Calculated properties

1. Hf-Mo-Pd compound Hf₂MoPd (P4/mmm, tetragonal), (110)-oriented surface, film 4.7 angstroms in thickness: MS1 density of states within about 0.2 eV of the Fermi level 1.133 states/eV per atom
2. Zr3Ti3Sn2Si (P-62m): DFT (PBEsol) density of states within about 0.2 eV of the Fermi level 0.539 states/eV per atom, shear modulus (Hill average) 69.79 GPa, Young's modulus (Hill average) 176.6 GPa, elastic constant C11 218.4 GPa, elastic constant C12 74.76 GPa, elastic constant C13 95.79 GPa
3. SrLaAu2P2 (P-3m1): vdW-DF2 density of states within about 0.2 eV of the Fermi level 0.365 states/eV per atom
4. VCrP (P-62m), on the lattice of TiCrP: DFT (PBEsol) density of states within about 0.2 eV of the Fermi level 1.024 states/eV per atom